Calculated properties

When Nb2Ni3Si Laves phase is calculated with r2SCAN, the density of states at the Fermi energy is 0.59 per eV per atom.
We ran r²SCAN+rVV10 on Ba3Te2Br in C2/m, no. 12 and found that its density of states at the Fermi energy is 0.35 per eV per atom.
When Ba8Pt3Ag2 in C2/m, no. 12 is calculated with r2SCAN, the density of states at the Fermi energy is 0.52 per eV per atom.
We ran r2SCAN on CaNi9Si3 in C2/m, no. 12 and found that its density of states at the Fermi energy is 0.53 per eV per atom.
We ran r²SCAN+rVV10 on CuMnGaTe4 in P4122, no. 91 and found that its density of states at the Fermi energy is 0.24 per eV per atom.
We ran r²SCAN+rVV10 on Zr2AsTe2 in R-3m, no. 166 and found that its density of states at the Fermi energy is 0.34 per eV per atom.
When La6CoNiIn2 in P-1 is calculated with r2SCAN, the density of states at the Fermi energy is 0.79 per eV per atom.
When Co2Ni in Immm, no. 71 is calculated with r2SCAN, the density of states at the Fermi energy is 1.06 per eV per atom.
When TiCu3Au4 in Pmma is calculated with r2SCAN, the density of states at the Fermi energy is 0.49 per eV per atom.
We ran r2SCAN on Ca2Pd5Ga5 in Pmmm, no. 47 and found that its density of states at the Fermi energy is 0.37 per eV per atom.
We ran r2SCAN on LaCr2Si2C in P4/mmm, no. 123 and found that its density of states at the Fermi energy is 0.45 per eV per atom.
When V2FeNi5 in Pbam is calculated with r2SCAN, the density of states at the Fermi energy is 0.66 per eV per atom.
When Hf6FeAs2 in P-62m is calculated with r2SCAN, the density of states at the Fermi energy is 0.57 per eV per atom.
When CaRh2Ge2 in P4/nmm, no. 129 is calculated with r2SCAN, the density of states at the Fermi energy is 0.43 per eV per atom.
We ran r2SCAN on Sc4MgNi5 in P4/mmm and found that its density of states at the Fermi energy is 0.57 per eV per atom.
When HgSe in Pm-3n is calculated with r²SCAN+rVV10, the density of states at the Fermi energy is 0.006 per eV per atom.